Co2 Ga2 Zn1 (P4/mbm)
functional: r2SCAN
magnetization M: 0.35 μB per atom

Al2 Si1 Te1 (I-42d), V_{Si} center, in the growth that favours it most
functional: r²SCAN+rVV10 with HSE06 band edges
remark: further charges may be stable
formation energy (charge +2, Fermi level at VBM): 1.96 eV
formation energy (charge +1, Fermi level at VBM): 2.30 eV
formation energy (charge 0, Fermi level at VBM): 2.51 eV
formation energy (charge -1, Fermi level at VBM): 3.64 eV
formation energy (charge -2, Fermi level at VBM): 4.88 eV
formation energy (charge -3, Fermi level at VBM): 6.72 eV